Calculations on Ta4Co7Ni in C2/m with EAM (force field) yield a volume of the conventional unit cell (Z = 2) of 311.5 Å³.

Calculations on Cs₃(PF₆)₂I in R3̄c with r²SCAN+rVV10 yield a unit cell volume (hexagonal axes, Z = 6) of 2235 Å³.

With r2SCAN, we obtain for Cd₅(BO₃)₃Cl in Cm a conventional cell volume (36 atoms) of 454.0 Å³ and a volume per atom of 12.61 Å³.

With PET-OMat-S (machine-learned potential), we obtain for Mg2Ni3PdAl2 in I4mm a unit-cell volume of 218.7 Å³ and a number of atoms in the cell of 16.

With HSE06, we obtain for Fr₆H₂BrF₃ in Cm a cell volume (Z = 2) of 851.0 Å³.

Calculations on LuNbO4 in Cmmm with MACE-MPA-0 (machine-learned potential) yield a cell volume V (12 atoms) of 157.2 Å³ and a volume per atom of 13.10 Å³.

Calculations on Ca6SnSiO2 in Pmma with HSE06 yield a unit cell volume of 434.2 Å³ and a number of formula units Z of 2.

Calculations on Ca₂Pt₂ZnIn₃ in Cm with r2SCAN yield a volume of the unit cell (16 atoms) of 348.5 Å³ and a volume per atom of 21.78 Å³.

With r²SCAN+rVV10, we obtain for KVO₂F₂ in P2₁/m a volume of the unit cell of 174.1 Å³, a number of atoms in the cell of 12 and a volume per atom of 14.51 Å³.

Calculations on Ti₂NbTa₃N₆ in R3 with r²SCAN+SOC yield a unit cell volume (hexagonal axes, 36 atoms) of 376.9 Å³.

With EAM (force field), we obtain for L12 Pd₃Au in Pm3̄m a conventional cell volume (Z = 1) of 61.09 Å³.

Calculations on Na₂SiO₃ in Cmc2₁ with PBEsol+D3 yield a unit-cell volume of 302.6 Å³ and a number of formula units Z of 4.

With SOGGA11, we obtain for NbNiGe in I4/mmm a conventional cell volume of 180.5 Å³ and a number of formula units Z of 4.

Calculations on Pb₄SnSe₃Te₂ in R3m with PBEsol yield a volume of the conventional unit cell (hexagonal axes, Z = 3) of 896.9 Å³.

With BEEF-vdW, we obtain for KSrMgIn in F4̄3m a unit cell volume (16 atoms) of 608.0 Å³ and a volume per atom of 38.00 Å³.

Calculations on GdRh2 in Fd-3m with r²SCANh yield a unit cell volume (24 atoms) of 423.4 Å³.

Calculations on GaHf₂NbO₈ in I4̄ with PET-OMat-S (machine-learned potential) yield a cell volume of 263.9 Å³ and a number of atoms in the cell of 24.

Calculations on Sc2AlTe in Cmcm with r2SCAN yield a unit cell volume of 371.8 Å³ and a number of formula units Z of 4.

With r²SCAN+rVV10, we obtain for NiMo₆Te₆ in C2/m a volume of the conventional unit cell (Z = 2) of 635.4 Å³.

With MACE-MPA-0 (machine-learned potential), we obtain for TaZn₆Al in P4/mmm a cell volume (8 atoms) of 121.6 Å³.

With TPSS, we obtain for ZrCrN2 in P-6 a conventional cell volume of 130.3 Å³ and a number of formula units Z of 3.

Calculations on Ta₂P in Pnma with r2SCAN yield a conventional cell volume of 188.7 Å³, a number of atoms in the cell of 12 and a volume per atom of 15.72 Å³.

Calculations on NaCuHfN₂ in P4̄m2 with PBEsol yield a unit-cell volume (5 atoms) of 75.86 Å³.

Calculations on As₄O₂Se₃S in Cm with r²SCAN+D3(BJ) yield a unit-cell volume (20 atoms) of 406.9 Å³.